r²SCAN predicts that tetragonal Sc₅CBi₂Sb (P4/mmm) has a calculated band gap of 0.0 eV.
HSE predicts that tetragonal HgMnTe₂ (P4̄m2) has a calculated band gap of 1.5 eV.
r2SCAN+rVV10 predicts that monoclinic BiPaSe₄ (P2/m) has a calculated band gap of 1.4 eV.
r²SCAN gives CoCu2Pt2Pd4 (Imm2) a calculated band gap of 0.0 eV.
HSE gives trigonal TlRhMo₂O₈ (P3̄m1) a calculated band gap of 3.4 eV.
GGA-PBEsol predicts that tetragonal ZnB₂Se₄ (I4̄) has a calculated band gap of 2.2 eV.
HSE gives cubic Be₆CdHgSe₈ (F4̄3m) (on the lattice of Be6CdHgS8) a calculated band gap of 3.0 eV.
HSE gives a (001) film of SrPtIn (about 14 Å thick (on the ordered crystal's own axes), with Au for the outermost Pt) a calculated band gap of 0.0 eV.
PBE0 gives irarsite (IrAsS) (P2₁3) a calculated band gap of 3.2 eV.
DFT-LDA predicts that tetragonal CaPdRhGe₂ (I4̄m2) has a calculated band gap of 0.0 eV.
Measurements on unstrained PdCu3 (Fm-3m) find a band gap of 0 eV (a metal, no gap). MS2 gives L12 PdCu₃ (Pm3̄m) (-1% uniaxial strain along [111]) a calculated band gap of 0.0 eV.
HSE gives AlBN2 (Pm) (+1.5% biaxial strain in the (100) plane) a calculated band gap of 2.6 eV.
r2SCAN+rVV10 gives HgCd2 (I4/mmm) a calculated band gap of 0.0 eV.
PBEsol+DMFT gives monoclinic Mn₂CrTe₆ (C2/m) a calculated band gap of 0.0 eV.
MS0 gives trigonal TlGeBiI₆ (P312) a calculated band gap of 2.0 eV.
HSEsol predicts that a (010) film of Sr₄RhAg (about 14 Å thick (on the ordered crystal's own axes)) has a calculated band gap of 0.0 eV.
HSE predicts that cubic Cs₂Pt (cesium platinide) (Fm3̄m) has a calculated band gap of 2.1 eV.
HSE12 gives hexagonal Sc₃Pt₂Ga₃(101̄0) surface (P6̄2m) (6.1 Å film) a calculated band gap of 0.0 eV.
HISS+SOC predicts that a sheet of Co₂AsTe₂ (two layers, parallel, Te over Co) has a calculated band gap of 0.0 eV.
SCAN0 predicts that Hg4SSeTe2 (P-42m) (remark: doubtful: the run may have ended in a false, metastable or unconverged electronic or spin state) has a calculated band gap of 0.5 eV.
GGA-PBEsol gives Ti3Si2 (P4/mbm) a calculated band gap of 0.0 eV.
r2SCAN+rVV10 predicts that trigonal BaPb₂Cl₆ (P3̄1m) has a calculated band gap of 4.0 eV.
HSE predicts that hexagonal LaCuO₂ (P6₃/mmc) has a calculated band gap of 3.9 eV.
HSE gives monoclinic HgCd₃GeTe₆ (Cc) a calculated band gap of 0.7 eV.
HSE gives triclinic Y₆Bi₁₇NbO₃₆ (P1) a calculated band gap of 1.7 eV.
GGA-PBEsol predicts that triclinic BeCu₂SiTeSe₃ (P1) has a calculated band gap of 0.9 eV.
HSEsol predicts that celestine (strontium sulfate) has a calculated band gap of 8.2 eV.
r²SCAN gives tetragonal HfZrSi₂O₈ (I4̄) (+1.2% biaxial strain in the (001) plane) a calculated band gap of 4.7 eV.
HSE gives hexagonal antiperovskite Ba₃SbN a calculated band gap of 1.4 eV.
HSEsol gives orthorhombic CaMgO₂ (calcium magnesium oxide) (Pmmn) a calculated band gap of 5.8 eV.
HSE03 gives trigonal Ti₂N (dititanium nitride) (P3̄m1) (+2.4% shear strain between [11-20] and [1-100]) a calculated band gap of 0.0 eV.
HSE predicts that rhombohedral Ba₂NF (R3m) has a calculated band gap of 2.4 eV.